Within HSE06 with spin–orbit coupling, the HgxZn1−xS (x = 0.3125)/Ge interface grown on Ge(110) is found to have a ΔEv (Hg0.3125Zn0.6875S relative to Ge) of -1.616 eV, a calculated band gap of Hg0.3125Zn0.6875S of 1.912 eV and a calculated band gap of Ge of 0.716 eV.
the SrZrxTi1−xO3 (x = 0.25)/KxNa1−xSbO3 (x = 0.5) interface grown on K0.5Na0.5SbO3(001) was studied in a dielectric-dependent hybrid with spin–orbit coupling, where its ΔEv (SrZr0.25Ti0.75O3 relative to K0.5Na0.5SbO3) equals 0.815 eV, its calculated band gap of SrZr0.25Ti0.75O3 equals 3.750 eV and its calculated band gap of K0.5Na0.5SbO3 equals 2.577 eV.
the ZnxMg1−xS (x = 0.1875)/GaP interface grown on Al0.875Ga0.125P(110) was studied in HSE06 with spin–orbit coupling, where its ΔEv (Zn0.1875Mg0.8125S relative to GaP) equals -1.813 eV, its calculated band gap of Zn0.1875Mg0.8125S equals 4.197 eV and its calculated band gap of GaP equals 2.204 eV.
the AlxGa1−xN (x = 0.5625)/AlN interface grown on GaN(0001) was studied in HSE06 with spin–orbit coupling (remark: this method failed a lab check: barrier for holes), where its ΔEv (Al0.5625Ga0.4375N relative to AlN) equals 0.142 eV.
Within HSE06 with spin–orbit coupling, the AlxGa1−xAs (x = 0.9375)/Si1−xGex (x = 0.96875) interface grown on GaAs(110) is found to have a ΔEv (Al0.9375Ga0.0625As relative to Si0.03125Ge0.96875) of -1.195 eV, a calculated band gap of Al0.9375Ga0.0625As of 1.964 eV and a calculated band gap of Si0.03125Ge0.96875 of 0.720 eV.
Within HSE06 with spin–orbit coupling, GaAs0.6875P0.3125/Hg0.1875Zn0.375Mg0.4375S on GaAs(110) is found to have a ΔEv (GaAs0.6875P0.3125 relative to Hg0.1875Zn0.375Mg0.4375S) of 1.54 eV, a calculated band gap of GaAs0.6875P0.3125 of 1.50 eV and a calculated band gap of Hg0.1875Zn0.375Mg0.4375S of 2.83 eV.
Within a dielectric-dependent hybrid with spin–orbit coupling, LaScO3/La0.5Bi0.5LuO3 on La0.5Bi0.5LuO3(001) is found to have a ΔEv (LaScO3 relative to La0.5Bi0.5LuO3) of -0.657 eV, a calculated band gap of LaScO3 of 5.948 eV and a calculated band gap of La0.5Bi0.5LuO3 of 3.986 eV.
Within a dielectric-dependent hybrid with spin–orbit coupling, the NaTaO3/La0.5Bi0.5Al0.25Sc0.75O3 interface grown on SrTiO3(001) is found to have a ΔEv (NaTaO3 relative to La0.5Bi0.5Al0.25Sc0.75O3) of -1.030 eV, a calculated band gap of NaTaO3 of 4.452 eV and a calculated band gap of La0.5Bi0.5Al0.25Sc0.75O3 of 3.628 eV.
In the lab, the interface of InSb with CdTe shows a valence band offset of 0.87 eV (InSb's edge is the higher). the CdTe/InSb interface grown on CdTe(110) was studied in HSE06 with spin–orbit coupling, where its ΔEv (CdTe relative to InSb) equals -0.709 eV, its calculated band gap of CdTe equals 1.266 eV and its calculated band gap of InSb equals 0.076 eV.
Within HSE06 with spin–orbit coupling, the MgS1−xSex (x = 0.1875)/Ge1−xSnx (x = 0.09375) interface grown on Ge(110) is found to have a ΔEv (MgS0.8125Se0.1875 relative to Ge0.90625Sn0.09375) of -3.155 eV, a calculated band gap of MgS0.8125Se0.1875 of 4.116 eV and a calculated band gap of Ge0.90625Sn0.09375 of 0.364 eV.
the InP/HgxMg1−xSe (x = 0.375) interface grown on InP(110) was studied in HSE06 with spin–orbit coupling, where its ΔEv (InP relative to Hg0.375Mg0.625Se) equals 0.435 eV, its calculated band gap of InP equals 1.38 eV and its calculated band gap of Hg0.375Mg0.625Se equals 1.68 eV.
Within HSE06 with spin–orbit coupling, the Hg0.125Zn0.6875Cd0.1875S/Ge interface grown on Ge(110) is found to have a ΔEv (Hg0.125Zn0.6875Cd0.1875S relative to Ge) of -1.921 eV, a calculated band gap of Hg0.125Zn0.6875Cd0.1875S of 2.281 eV and a calculated band gap of Ge of 0.716 eV.
the KSbO3/KTaxSb1−xO3 (x = 0.5) interface grown on SrTiO3(001) was studied in a dielectric-dependent hybrid with spin–orbit coupling, where its ΔEv (KSbO3 relative to KTa0.5Sb0.5O3) equals 0.192 eV, its calculated band gap of KSbO3 equals 1.436 eV and its calculated band gap of KTa0.5Sb0.5O3 equals 5.484 eV.
Within a dielectric-dependent hybrid with spin–orbit coupling, the BaTiO3/LaxY1−xScO3 (x = 0.5) interface grown on SrTiO3(001) is found to have a ΔEv (BaTiO3 relative to La0.5Y0.5ScO3) of 0.094 eV, a calculated band gap of BaTiO3 of 3.203 eV and a calculated band gap of La0.5Y0.5ScO3 of 6.366 eV.
the AlxGa1−xN (x = 0.1875)/AlN interface grown on AlN(0001) was studied in HSE06 with spin–orbit coupling (remark: this method failed a lab check: barrier for holes), where its ΔEv (Al0.1875Ga0.8125N relative to AlN) equals 0.724 eV.
Within HSE06 with spin–orbit coupling, the GaN/AlxGa1−xN (x = 0.5) interface grown on GaN(10−10) (remark: this method failed a lab check: barrier for holes) is found to have a ΔEv (GaN relative to Al0.5Ga0.5N) of 0.269 eV.
Zn0.375Cd0.625S0.0625Se0.9375/AlAs0.5Sb0.5 on ZnS0.3125Te0.6875(110) was studied in HSE06 with spin–orbit coupling, where its ΔEv (Zn0.375Cd0.625S0.0625Se0.9375 relative to AlAs0.5Sb0.5) equals -1.01 eV, its calculated band gap of Zn0.375Cd0.625S0.0625Se0.9375 equals 1.66 eV and its calculated band gap of AlAs0.5Sb0.5 equals 1.47 eV.
the ZnS1−xTex (x = 0.3125)/Ge interface grown on Ge(110) was studied in HSE06 with spin–orbit coupling, where its ΔEv (ZnS0.6875Te0.3125 relative to Ge) equals -1.170 eV, its calculated band gap of ZnS0.6875Te0.3125 equals 1.955 eV and its calculated band gap of Ge equals 0.716 eV.